First-principles data

* non-crystalline Cu57Y43: r²SCAN (remark: a learned potential made the glass) lattice vibrational entropy at 300 K 4.91 k_B per atom, zero-point energy per atom 23.1 meV/atom
* amorphous Si89P11 oxide: r2SCAN+rVV10 (remark: a learned potential made the glass) lattice vibrational entropy at 300 K 1.70 k_B per atom, zero-point energy per atom 105 meV/atom
* As8Ge17Se60Si15 glass: r2SCAN+rVV10 (remark: a learned potential made the glass) lattice vibrational entropy at 300 K 4.49 k_B per atom, zero-point energy per atom 33.3 meV/atom
* Ga22S25Te53 glass: r2SCAN+rVV10 (remark: a learned potential made the glass; the alloy has partly unmixed) lattice vibrational entropy at 300 K 5.02 k_B per atom, zero-point energy per atom 27.2 meV/atom
* amorphous Si39Ca37B24 oxide: r2SCAN+rVV10 (remark: a learned potential made the glass) lattice vibrational entropy at 300 K 1.94 k_B per atom, zero-point energy per atom 96.1 meV/atom
* non-crystalline Fe0.5Sn0.5: r²SCAN (remark: a learned potential made the glass; the alloy has partly unmixed) lattice vibrational entropy at 300 K 4.80 k_B per atom, zero-point energy per atom 25.9 meV/atom
* Hf0.66Zr0.34O2 glass: r2SCAN+rVV10 (remark: a learned potential made the glass) lattice vibrational entropy at 300 K 2.39 k_B per atom, zero-point energy per atom 67.6 meV/atom
* amorphous In51Ge26Si23 oxide: r2SCAN+rVV10 (remark: a learned potential made the glass) lattice vibrational entropy at 300 K 2.35 k_B per atom, zero-point energy per atom 76.6 meV/atom
* Zr0.57Si0.26Hf0.17O2 glass: r2SCAN+rVV10 (remark: a learned potential made the glass) lattice vibrational entropy at 300 K 2.13 k_B per atom, zero-point energy per atom 77.3 meV/atom
* C0.82Si0.18 glass (ρ = 2.303 g/cm³): r2SCAN+rVV10 (remark: a learned potential made the glass) lattice vibrational entropy at 300 K 0.996 k_B per atom, zero-point energy per atom 138 meV/atom
* amorphous Si56Mg44 oxynitride with 48% N: r2SCAN+rVV10 (remark: a learned potential made the glass) lattice vibrational entropy at 300 K 1.60 k_B per atom, zero-point energy per atom 95.3 meV/atom
* Si–C–H glass (73 at.% Si, 14 at.% C and 13 at.% H, ρ = 2.281 g/cm³): r2SCAN+rVV10 (remark: a learned potential made the glass) lattice vibrational entropy at 300 K 1.92 k_B per atom, zero-point energy per atom 88.9 meV/atom
* amorphous Si54Na30Zr16 oxide: r2SCAN+rVV10 (remark: a learned potential made the glass) lattice vibrational entropy at 300 K 2.13 k_B per atom, zero-point energy per atom 86.8 meV/atom
* amorphous Ni59P18Fe17Co6: r²SCAN (remark: a learned potential made the glass) lattice vibrational entropy at 300 K 3.51 k_B per atom, zero-point energy per atom 38.8 meV/atom
* Al0.74Si0.18Y0.08O1.59 glass: r2SCAN+rVV10 (remark: a learned potential made the glass) lattice vibrational entropy at 300 K 1.67 k_B per atom, zero-point energy per atom 91.5 meV/atom
* non-crystalline B18Cr20Fe62: r²SCAN (remark: a learned potential made the glass) lattice vibrational entropy at 300 K 3.05 k_B per atom, zero-point energy per atom 47.2 meV/atom
* amorphous Ta74Zr26 oxide: r2SCAN+rVV10 (remark: a learned potential made the glass) lattice vibrational entropy at 300 K 2.39 k_B per atom, zero-point energy per atom 71.1 meV/atom
* non-crystalline Ti28W72: r²SCAN (remark: a learned potential made the glass; some cells are partly ordered) lattice vibrational entropy at 300 K 4.27 k_B per atom, zero-point energy per atom 29.2 meV/atom
* non-crystalline B10Cu33Ti57: r²SCAN (remark: a learned potential made the glass) lattice vibrational entropy at 300 K 3.51 k_B per atom, zero-point energy per atom 40.1 meV/atom
* Ta0.5Ti0.35Pb0.15O2.1 glass: r2SCAN+rVV10 (remark: a learned potential made the glass) lattice vibrational entropy at 300 K 2.51 k_B per atom, zero-point energy per atom 69.7 meV/atom
* Sn0.55In0.39W0.06O1.865 glass: r2SCAN+rVV10 (remark: a learned potential made the glass) lattice vibrational entropy at 300 K 2.50 k_B per atom, zero-point energy per atom 66.3 meV/atom
* amorphous Al67Si17La16 oxide: r2SCAN+rVV10 (remark: a learned potential made the glass) lattice vibrational entropy at 300 K 1.85 k_B per atom, zero-point energy per atom 87.5 meV/atom
* amorphous Ga30Ge25Se33Te12: r2SCAN+rVV10 (remark: a learned potential made the glass) lattice vibrational entropy at 300 K 4.65 k_B per atom, zero-point energy per atom 27.3 meV/atom
* amorphous C52H37Si11 at 1.723 g/cm³: r2SCAN+rVV10 (remark: a learned potential made the glass) lattice vibrational entropy at 300 K 0.936 k_B per atom, zero-point energy per atom 199 meV/atom
* HfScAlOxNy glass (Hf:Sc:Al = 64:28:8, O:N = 78:22): r2SCAN+rVV10 (remark: a learned potential made the glass) lattice vibrational entropy at 300 K 2.33 k_B per atom, zero-point energy per atom 69.6 meV/atom
* Si0.76Ba0.17B0.07O1.795 glass: r2SCAN+rVV10 (remark: a learned potential made the glass) lattice vibrational entropy at 300 K 2.00 k_B per atom, zero-point energy per atom 98.0 meV/atom
* a-LaTiAlHfOx (La:Ti:Al:Hf = 59:28:8:5): r2SCAN+rVV10 (remark: a learned potential made the glass) lattice vibrational entropy at 300 K 2.69 k_B per atom, zero-point energy per atom 61.3 meV/atom
* amorphous Ag17Se83: r2SCAN+rVV10 (remark: a learned potential made the glass) lattice vibrational entropy at 300 K 5.46 k_B per atom, zero-point energy per atom 22.2 meV/atom
* amorphous Y63Sc21Zr9Hf7 oxynitride with 25% N: r2SCAN+rVV10 (remark: a learned potential made the glass) lattice vibrational entropy at 300 K 2.49 k_B per atom, zero-point energy per atom 61.8 meV/atom
* SiLaOxNy glass (Si:La = 78:22, O:N = 65:35): r2SCAN+rVV10 (remark: a learned potential made the glass) lattice vibrational entropy at 300 K 1.83 k_B per atom, zero-point energy per atom 96.1 meV/atom
* Ti0.6Zr0.25Al0.15O1.925 glass: r2SCAN+rVV10 (remark: a learned potential made the glass) lattice vibrational entropy at 300 K 2.02 k_B per atom, zero-point energy per atom 75.5 meV/atom
* Si0.84Al0.1P0.06O1.98 glass: r2SCAN+rVV10 (remark: a learned potential made the glass; the cells have voids) lattice vibrational entropy at 300 K 1.68 k_B per atom, zero-point energy per atom 104 meV/atom